{"compound": "Cu–Ti–P metallic glass (64 at.% Cu, 13 at.% Ti and 23 at.% P)", "method": "r2SCAN", "remark": "a learned potential made the glass; the alloy has partly unmixed", "vibrational entropy S_vib at 300 K [k_B per atom]": 3.87, "E_ZPE [meV/atom]": 35.0}
{"compound": "Ni–Zr–P metallic glass (82 at.% Ni, 7 at.% Zr and 11 at.% P)", "method": "r2SCAN", "remark": "a learned potential made the glass", "vibrational entropy S_vib at 300 K [k_B per atom]": 3.61, "E_ZPE [meV/atom]": 37.6}
{"compound": "amorphous Sb51Si13Te36", "method": "r²SCAN+rVV10", "remark": "a learned potential made the glass", "vibrational entropy S_vib at 300 K [k_B per atom]": 5.51, "E_ZPE [meV/atom]": 22.7}
{"compound": "molybdenum-cobalt metallic glass (70 at.% Mo and 30 at.% Co)", "method": "r2SCAN", "remark": "a learned potential made the glass; some cells are partly ordered", "vibrational entropy S_vib at 300 K [k_B per atom]": 3.97, "E_ZPE [meV/atom]": 31.5}
{"compound": "a-Ta0.6Hf0.4Ox", "method": "r²SCAN+rVV10", "remark": "a learned potential made the glass", "vibrational entropy S_vib at 300 K [k_B per atom]": 2.44, "E_ZPE [meV/atom]": 70.4}
{"compound": "a-Ga–Te–Se (7 at.% Ga, 78 at.% Te and 15 at.% Se)", "method": "r²SCAN+rVV10", "remark": "a learned potential made the glass", "vibrational entropy S_vib at 300 K [k_B per atom]": 5.97, "E_ZPE [meV/atom]": 18.3}
{"compound": "amorphous Zr28Hf27La23Ti22 oxide", "method": "r²SCAN+rVV10", "remark": "a learned potential made the glass", "vibrational entropy S_vib at 300 K [k_B per atom]": 2.44, "E_ZPE [meV/atom]": 65.9}
{"compound": "a-Zn0.73Si0.27Ox", "method": "r²SCAN+rVV10", "remark": "a learned potential made the glass", "vibrational entropy S_vib at 300 K [k_B per atom]": 2.48, "E_ZPE [meV/atom]": 73.8}
{"compound": "a-Si0.66Zr0.23Zn0.11Ox", "method": "r²SCAN+rVV10", "remark": "a learned potential made the glass", "vibrational entropy S_vib at 300 K [k_B per atom]": 1.96, "E_ZPE [meV/atom]": 92.1}
{"compound": "a-TaZrSiOx (Ta:Zr:Si = 82:10:8)", "method": "r²SCAN+rVV10", "remark": "a learned potential made the glass", "vibrational entropy S_vib at 300 K [k_B per atom]": 2.42, "E_ZPE [meV/atom]": 73.5}
{"compound": "nickel-tantalum metallic glass (50 at.% Ni and 50 at.% Ta)", "method": "r2SCAN", "remark": "a learned potential made the glass; some cells are partly ordered", "vibrational entropy S_vib at 300 K [k_B per atom]": 4.31, "E_ZPE [meV/atom]": 29.1}
{"compound": "a-Sb–Se (33 at.% Sb and 67 at.% Se)", "method": "r²SCAN+rVV10", "vibrational entropy S_vib at 300 K [k_B per atom]": 5.42, "E_ZPE [meV/atom]": 21.8}
{"compound": "amorphous B57Ca18Si16Al9 oxide", "method": "r²SCAN+rVV10", "remark": "a learned potential made the glass", "vibrational entropy S_vib at 300 K [k_B per atom]": 1.71, "E_ZPE [meV/atom]": 111}
{"compound": "a-Si0.802N0.198:H (19 at.% H, ρ = 2.004 g/cm³)", "method": "r²SCAN+rVV10", "remark": "a learned potential made the glass", "vibrational entropy S_vib at 300 K [k_B per atom]": 1.88, "E_ZPE [meV/atom]": 102}
{"compound": "amorphous Ge39Sb19Te22Se20", "method": "r²SCAN+rVV10", "remark": "a learned potential made the glass", "vibrational entropy S_vib at 300 K [k_B per atom]": 5.22, "E_ZPE [meV/atom]": 23.1}
{"compound": "Fe–Ni–Si–B metallic glass (57 at.% Fe, 14 at.% Ni, 7 at.% Si and 22 at.% B)", "method": "r2SCAN", "remark": "a learned potential made the glass", "vibrational entropy S_vib at 300 K [k_B per atom]": 2.85, "E_ZPE [meV/atom]": 51.7}
{"compound": "a-Sn0.52In0.38Si0.1Ox", "method": "r²SCAN+rVV10", "remark": "a learned potential made the glass", "vibrational entropy S_vib at 300 K [k_B per atom]": 2.41, "E_ZPE [meV/atom]": 69.7}
{"compound": "a-Si0.12B0.627N0.253:H (17 at.% H, ρ = 1.729 g/cm³)", "method": "r²SCAN+rVV10", "remark": "a learned potential made the glass", "vibrational entropy S_vib at 300 K [k_B per atom]": 1.040, "E_ZPE [meV/atom]": 145}
{"compound": "amorphous silicon-nitrogen (45 at.% Si and 55 at.% N, ρ = 2.443 g/cm³)", "method": "r²SCAN+rVV10", "remark": "a learned potential made the glass", "vibrational entropy S_vib at 300 K [k_B per atom]": 1.31, "E_ZPE [meV/atom]": 104}
{"compound": "amorphous Si77B23 oxide", "method": "r²SCAN+rVV10", "remark": "a learned potential made the glass", "vibrational entropy S_vib at 300 K [k_B per atom]": 1.67, "E_ZPE [meV/atom]": 110}
{"compound": "Ni–Fe–Ta–P metallic glass (32 at.% Ni, 30 at.% Fe, 20 at.% Ta and 18 at.% P)", "method": "r2SCAN", "remark": "a learned potential made the glass", "vibrational entropy S_vib at 300 K [k_B per atom]": 3.67, "E_ZPE [meV/atom]": 37.2}
{"compound": "amorphous Fe65B29P6", "method": "r2SCAN", "remark": "a learned potential made the glass", "vibrational entropy S_vib at 300 K [k_B per atom]": 2.68, "E_ZPE [meV/atom]": 56.6}
{"compound": "a-Hf0.55Y0.36Al0.09Ox", "method": "r²SCAN+rVV10", "remark": "a learned potential made the glass", "vibrational entropy S_vib at 300 K [k_B per atom]": 2.44, "E_ZPE [meV/atom]": 66.4}
{"compound": "Co–W–B metallic glass (66 at.% Co, 12 at.% W and 22 at.% B)", "method": "r2SCAN", "remark": "a learned potential made the glass", "vibrational entropy S_vib at 300 K [k_B per atom]": 3.07, "E_ZPE [meV/atom]": 48.6}